1. CeFe₉Si₄ (I4/mcm, #140): r2SCAN average Bader charge of Ce 1.55 e, average Bader charge of Fe 0.00 e, average Bader charge of Si -0.39 e
2. Ga(SO₄)F (C2/c, #15): r2SCAN Ga phonon band center 239 cm^-1, S phonon band center 708 cm^-1, O phonon band center 537 cm^-1, F phonon band center 329 cm^-1
3. Y₆MoO₁₂ (R-3, #148): HSE06 computed bandgap energy 3.6 eV
4. CaBeTeO₅ (C2/c, #15): r2SCAN energy offset between the first and second valence bands 0.27 eV
5. Y₃InO₆ (R-3, #148), Y self-interstitial (Yᵢ): DD-RSH-CAM (remark: further charges may be stable) (+/3+) level relative to the valence band maximum 4.07 eV, (+/3+) level's depth below the conduction band minimum 2.51 eV
6. MgMnCl₄ (R-3m, #166): r²SCAN+U+rVV10 m(Mn) 4.49 μ_B
7. Ba₂AgAuSb₂ (P-6m2, #187): r²SCAN+rVV10 N(E_F) including spin-orbit coupling 0.012 per eV per atom
8. As (Im-3m): r2SCAN Re(ε) at 633 nm -44, ε″(633 nm) 38
9. CaGe3S4 (Pm): r²SCAN+rVV10 average Bader charge of Ca 1.51 e, average Bader charge of Ge 0.83 e, average Bader charge of S -1.00 e
10. BaSe₃ (P-42₁m, #113), N substitutional on Se (NSe), 2c site (0, 0.5, 0.17): r²SCAN+rVV10 with HSE06 band edges ZPL energy for hole capture by the -1 charge state 1.13 eV, lattice relaxation energy for hole capture by the -1 charge state 0.45 eV, ⟨ħω⟩ (h⁺ capture, initial q = -1) 25 meV, lower bound on the Huang–Rhys factor S for hole capture in charge state -1 18.1, ΔE_b (classical, nonradiative hole capture, q = -1) 0.26 eV, emission peak energy for radiative hole capture in charge state -1 0.68 eV
11. CoNi₄Zn (P4/mmm, #123): r2SCAN ħω_p (intraband, unscreened) 4.89 eV, lowest principal unscreened plasma frequency 3.02 eV, ħω of the lowest plasmon 11.77 eV, −ε_1/ε_2 at 633 nm 0.62, absorptance averaged over the solar spectrum in the opaque limit 29 %, luminous transmittance of a 10 nm thick film 22 %
12. GaVF₆ (R-3, #148): r²SCAN+U N_v at 300 K 1.9e+21 cm^-3, splitting between the top valence band and the next same-spin band 0.00 eV